Calculated properties

crystal	space group	system	theory	remark	result
Li$_{3}$P$_{7}$ (trilithium heptaphosphide)	P2$_{1}$2$_{1}$2$_{1}$	substitutional sulfur impurity at the phosphorus site, on the 4a site, fractional coordinates 0.03, 0.93, 0.23	r2SCAN with HSE06 band edges	further charges may be stable	no-phonon line energy for hole trapping by the defect in charge state -1 1.42 eV; reorganization energy for hole capture by the q = -1 defect 0.85 eV; ⟨ħω⟩ (h⁺ capture, initial q = -1) 18 meV; Huang–Rhys factor S (lower bound, hole capture, q = -1) 48.2; classical barrier height E$_{b}$ for nonradiative h⁺ capture at q = -1 0.10 eV; vertical emission energy for radiative hole capture by the -1 state 0.57 eV
Sr3SbBO3	P63/mmc	Tb on Sr's site, site 2b at 0 0 0.25	r2SCAN with HSE06 band edges	further charges may be stable	no-phonon line energy for hole trapping by the defect in charge state 0 2.40 eV; reorganization energy for hole capture by the q = 0 defect 0.39 eV; ⟨ħω⟩ (h⁺ capture, initial q = 0) 49 meV; Huang–Rhys factor S (lower bound, hole capture, q = 0) 8.0; classical barrier height E$_{b}$ for nonradiative h⁺ capture at q = 0 2.58 eV; vertical emission energy for radiative hole capture by the 0 state 2.01 eV
CaHfS$_{3}$ (calcium hafnium sulfide)	Pnma	missing sulfur atom, 4c lattice site at (0.47, 0.25, 0.62) in reduced coordinates	r2SCAN with HSE06 band edges	further charges may be stable	no-phonon line energy for hole trapping by the defect in charge state +1 2.12 eV; reorganization energy for hole capture by the q = +1 defect 0.59 eV; ⟨ħω⟩ (h⁺ capture, initial q = +1) 26 meV; Huang–Rhys factor S (lower bound, hole capture, q = +1) 22.5; classical barrier height E$_{b}$ for nonradiative h⁺ capture at q = +1 1.00 eV; vertical emission energy for radiative hole capture by the +1 state 1.53 eV
β-aluminium trifluoride	-	substitutional holmium impurity at the aluminum site, Wyckoff 8d, x = 0.25, y = 0.25, z = 0	r2SCAN with HSE06 band edges	-	no-phonon line energy for electron trapping by the defect in charge state +1 8.19 eV; d$_{FC}$ (electron capture, initial charge state +1) 2.55 eV; average vibrational quantum for electron capture by a centre of charge +1 58 meV; lower limit on the Huang–Rhys factor for electron capture by a center of charge +1 44.4; classical barrier for nonradiative electron capture in the +1 charge state 3.10 eV; E$_{em}$ (radiative e⁻ capture, initial charge +1) 5.63 eV
LuY3O6	C2	Mg on Y's site, site 4c at 0.0 0.28 0.25	r2SCAN with HSE06 band edges	-	no-phonon line energy for electron trapping by the defect in charge state 0 4.54 eV; d$_{FC}$ (electron capture, initial charge state 0) 1.04 eV; average vibrational quantum for electron capture by a centre of charge 0 49 meV; lower limit on the Huang–Rhys factor for electron capture by a center of charge 0 21.3; classical barrier for nonradiative electron capture in the 0 charge state 2.94 eV; E$_{em}$ (radiative e⁻ capture, initial charge 0) 3.50 eV
TiSn7O16	Immm	interstitial Ti	r2SCAN with HSE06 band edges	further charges may be stable	no-phonon line energy for hole trapping by the defect in charge state +3 1.98 eV; reorganization energy for hole capture by the q = +3 defect 0.99 eV; ⟨ħω⟩ (h⁺ capture, initial q = +3) 73 meV; Huang–Rhys factor S (lower bound, hole capture, q = +3) 13.5; vertical emission energy for radiative hole capture by the +3 state 0.99 eV
P2TeS6	R3	Cl on S's site, site 9b at -0.01 0.31 0.97	r2SCAN+rVV10 with HSE06 band edges	-	no-phonon line energy for hole trapping by the defect in charge state 0 1.09 eV; reorganization energy for hole capture by the q = 0 defect 0.80 eV; ⟨ħω⟩ (h⁺ capture, initial q = 0) 23 meV; Huang–Rhys factor S (lower bound, hole capture, q = 0) 35.0; classical barrier height E$_{b}$ for nonradiative h⁺ capture at q = 0 0.03 eV
BaIn$_{2}$Se$_{4}$	Fddd	selenium self-interstitial	r2SCAN+rVV10 with HSE06 band edges	-	no-phonon line energy for hole trapping by the defect in charge state -2 1.48 eV; reorganization energy for hole capture by the q = -2 defect 0.46 eV; ⟨ħω⟩ (h⁺ capture, initial q = -2) 14 meV; Huang–Rhys factor S (lower bound, hole capture, q = -2) 31.9; classical barrier height E$_{b}$ for nonradiative h⁺ capture at q = -2 0.57 eV; vertical emission energy for radiative hole capture by the -2 state 1.02 eV
Ca2Al2O5	Fmmm	Li on Ca's site	r2SCAN with HSE06 band edges	further charges may be stable	no-phonon line energy for electron trapping by the defect in charge state 0 4.10 eV; d$_{FC}$ (electron capture, initial charge state 0) 1.07 eV; average vibrational quantum for electron capture by a centre of charge 0 71 meV; lower limit on the Huang–Rhys factor for electron capture by a center of charge 0 15.1; classical barrier for nonradiative electron capture in the 0 charge state 2.15 eV; E$_{em}$ (radiative e⁻ capture, initial charge 0) 3.03 eV
BiB$_{3}$O$_{6}$ (BIBO)	Pca2$_{1}$	substitutional chlorine impurity at the oxygen site, on the 4a site, fractional coordinates 0.21, 0.31, 0.54	r2SCAN with HSE06 band edges	further charges may be stable	no-phonon line energy for hole trapping by the defect in charge state 0 4.48 eV; reorganization energy for hole capture by the q = 0 defect 0.98 eV; ⟨ħω⟩ (h⁺ capture, initial q = 0) 76 meV; Huang–Rhys factor S (lower bound, hole capture, q = 0) 12.9; classical barrier height E$_{b}$ for nonradiative h⁺ capture at q = 0 3.13 eV; vertical emission energy for radiative hole capture by the 0 state 3.50 eV
Lu$_{2}$Ge$_{2}$O$_{7}$ (lutetium digermanate)	P$\bar{1}$	germanium self-interstitial	r2SCAN with HSE06 band edges	-	no-phonon line energy for hole trapping by the defect in charge state 0 3.13 eV; reorganization energy for hole capture by the q = 0 defect 1.38 eV; ⟨ħω⟩ (h⁺ capture, initial q = 0) 43 meV; classical barrier height E$_{b}$ for nonradiative h⁺ capture at q = 0 0.55 eV; vertical emission energy for radiative hole capture by the 0 state 1.74 eV; FWHM at 300 K of the luminescence from hole capture by a centre of charge 0 0.70 eV
YGaS3	Ama2	Ni on Ga's site	r2SCAN+rVV10 with HSE06 band edges	-	no-phonon line energy for electron trapping by the defect in charge state 0 1.71 eV; d$_{FC}$ (electron capture, initial charge state 0) 0.52 eV; average vibrational quantum for electron capture by a centre of charge 0 35 meV; lower limit on the Huang–Rhys factor for electron capture by a center of charge 0 14.9; classical barrier for nonradiative electron capture in the 0 charge state 0.69 eV; E$_{em}$ (radiative e⁻ capture, initial charge 0) 1.19 eV